Simulation summary

Task: estimate the r2SCAN+rVV10 shifted to the HSE06 gap result for LiAl₅Se₈ in P4̄2m.
Answer: optical absorption edge at 1 μm⁻¹ (direct transitions only) 3.21 eV, computed blueshift of the absorption onset from the bandgap 0.49 eV, optical absorption edge at 10 μm⁻¹ (direct transitions only) 4.47 eV, absorption coefficient at 589 nm from direct transitions 0.00 per μm and ideal solar cell efficiency for a 0.5 μm thick absorber with direct absorption only 2.3 %

Q: What does r2SCAN+rVV10 shifted to the HSE06 gap give for C₁₃H₁₃AgN₄O₃S in P1̄?
A: The optical absorption edge at 1 μm⁻¹ (direct transitions only) is 3.00 eV, the computed blueshift of the absorption onset from the bandgap is 0.05 eV, the optical absorption edge at 10 μm⁻¹ (direct transitions only) is 3.70 eV, the absorption coefficient at 589 nm from direct transitions is 0.00 per μm and the ideal solar cell efficiency for a 0.5 μm thick absorber with direct absorption only is 2.5 %.

Task: estimate the r2SCAN+rVV10 shifted to the HSE06 gap result for C₇H₈ClNO₃S in Cc.
Answer: optical absorption edge at 1 μm⁻¹ (direct transitions only) 5.16 eV, computed blueshift of the absorption onset from the bandgap 0.05 eV, optical absorption edge at 10 μm⁻¹ (direct transitions only) 5.20 eV, absorption coefficient at 589 nm from direct transitions 0.00 per μm and ideal solar cell efficiency for a 0.5 μm thick absorber with direct absorption only 0.0 %

Q: What does r2SCAN shifted to the HSE06 gap give for Zn₂OF₂ in Ibam?
A: The optical absorption edge at 1 μm⁻¹ (direct transitions only) is 3.51 eV, the computed blueshift of the absorption onset from the bandgap is 0.05 eV, the optical absorption edge at 10 μm⁻¹ (direct transitions only) is 5.30 eV, the absorption coefficient at 589 nm from direct transitions is 0.00 per μm and the ideal solar cell efficiency for a 0.5 μm thick absorber with direct absorption only is 1.1 %.

Task: estimate the r2SCAN+rVV10 shifted to the HSE06 gap result for C₁₄H₆F₈Si in C2/c.
Answer: optical absorption edge at 1 μm⁻¹ (direct transitions only) 3.89 eV, computed blueshift of the absorption onset from the bandgap 0.16 eV, optical absorption edge at 10 μm⁻¹ (direct transitions only) 3.94 eV, absorption coefficient at 589 nm from direct transitions 0.00 per μm and ideal solar cell efficiency for a 0.5 μm thick absorber with direct absorption only 0.2 %

Task: estimate the r2SCAN+rVV10 shifted to the HSE06 gap result for C₁₂H₈N₂O₄Zn in Fdd2.
Answer: optical absorption edge at 1 μm⁻¹ (direct transitions only) 4.81 eV, computed blueshift of the absorption onset from the bandgap 0.08 eV, optical absorption edge at 10 μm⁻¹ (direct transitions only) 5.58 eV, absorption coefficient at 589 nm from direct transitions 0.00 per μm and ideal solar cell efficiency for a 0.5 μm thick absorber with direct absorption only 0.0 %

Task: estimate the r2SCAN+rVV10 shifted to the HSE06 gap result for Ca₂AlO₃Br in P4/nmm.
Answer: optical absorption edge at 1 μm⁻¹ (direct transitions only) 6.58 eV, computed blueshift of the absorption onset from the bandgap 0.81 eV, optical absorption edge at 10 μm⁻¹ (direct transitions only) 7.11 eV, absorption coefficient at 589 nm from direct transitions 0.00 per μm and ideal solar cell efficiency for a 0.5 μm thick absorber with direct absorption only 0.0 %

Q: What does r2SCAN shifted to the HSE06 gap + SOC give for AgBiGe₂O₆ in C2/c?
A: The optical absorption edge at 1 μm⁻¹ (direct transitions only) is 3.64 eV, the computed blueshift of the absorption onset from the bandgap is 0.17 eV, the optical absorption edge at 10 μm⁻¹ (direct transitions only) is 4.07 eV, the absorption coefficient at 589 nm from direct transitions is 0.00 per μm and the ideal solar cell efficiency for a 0.5 μm thick absorber with direct absorption only is 0.7 %.

Q: What does r2SCAN+rVV10 shifted to the HSE06 gap give for TlGeBrF₂ in P2₁/m?
A: The optical absorption edge at 1 μm⁻¹ (direct transitions only) is 4.21 eV, the computed blueshift of the absorption onset from the bandgap is 0.37 eV, the optical absorption edge at 10 μm⁻¹ (direct transitions only) is 4.31 eV, the absorption coefficient at 589 nm from direct transitions is 0.00 per μm and the ideal solar cell efficiency for a 0.5 μm thick absorber with direct absorption only is 0.0 %.

Task: estimate the r2SCAN+U shifted to the HSE06 gap result for Mn₂Fe₃Nb(PO₄)₆ in R3.
Answer: optical absorption edge at 1 μm⁻¹ (direct transitions only) 3.49 eV, computed blueshift of the absorption onset from the bandgap 0.07 eV, optical absorption edge at 10 μm⁻¹ (direct transitions only) 4.23 eV, absorption coefficient at 589 nm from direct transitions 0.00 per μm and ideal solar cell efficiency for a 0.5 μm thick absorber with direct absorption only 1.2 %

Q: What does r2SCAN shifted to the HSE06 gap give for KNOF₂ in Pnma?
A: The optical absorption edge at 1 μm⁻¹ (direct transitions only) is 5.14 eV, the computed blueshift of the absorption onset from the bandgap is 0.04 eV, the optical absorption edge at 10 μm⁻¹ (direct transitions only) is 5.17 eV, the absorption coefficient at 589 nm from direct transitions is 0.00 per μm and the ideal solar cell efficiency for a 0.5 μm thick absorber with direct absorption only is 0.0 %.

Task: estimate the r2SCAN+rVV10 shifted to the HSE06 gap result for CsRbNpCl6 in P-31c.
Answer: optical absorption edge at 1 μm⁻¹ (direct transitions only) 3.66 eV, computed blueshift of the absorption onset from the bandgap 0.05 eV, optical absorption edge at 10 μm⁻¹ (direct transitions only) 5.62 eV, absorption coefficient at 589 nm from direct transitions 0.00 per μm and ideal solar cell efficiency for a 0.5 μm thick absorber with direct absorption only 0.4 %